Calculated properties

Q: What does r2SCAN give for triclinic Fe2 La3 Ru4 [P1̄, triclinic]?
A: The ΔEf is -0.1 eV per atom.

Task: estimate the r2SCAN result for BaNi6B4 [P-3m1].
Answer: ΔEf -0.3 eV per atom

Q: What does r2SCAN give for trigonal Hf1 N2 Sc3 Sn2 [P3m1, trigonal]?
A: The ΔEf is -1.4 eV per atom.

Task: estimate the SevenNet-l3i5 (machine-learned potential) result for orthorhombic Al1 Cr5 V6 [Immm, orthorhombic].
Answer: ΔEf -0.1 eV per atom

Task: estimate the r2SCAN+rVV10 result for monoclinic Ta2 Te6 Zr1 [C2/m, monoclinic].
Answer: ΔEf -0.6 eV per atom

Task: estimate the r2SCAN result for tetragonal Cu1 Si2 Ti1 [I4/mmm, tetragonal].
Answer: ΔEf -0.3 eV per atom

Task: estimate the PET-OMat (a learned potential that was trained on PBE), at its own relaxed structure and not DFT's result for antifluorite dirubidium oxide.
Answer: ΔEf -0.9 eV per atom
Experimentally, Rb2O (Fm-3m) has a formation enthalpy of -330 kJ/mol (antifluorite, 298 K).

Task: estimate the SevenNet-0+D3(BJ) (machine-learned potential) result for orthorhombic Cl2 O1 Te1 [Pca2₁, orthorhombic].
Answer: ΔEf -0.9 eV per atom

Q: What does r2SCAN+rVV10 give for monoclinic Ga1 Sb1 Te2 Y4 [P2/m, monoclinic]?
A: The ΔEf is -1.3 eV per atom.

Task: estimate the r2SCAN result for L10 NiPt [P4/mmm, tetragonal].
Answer: ΔEf -0.1 eV per atom
In experiments on Pt0.5Ni0.5 (alloy, Fm-3m), the formation enthalpy is -9.264 kJ/mol, or -0.09601 eV/atom (298 K, solid solution, from solid Pt and Ni).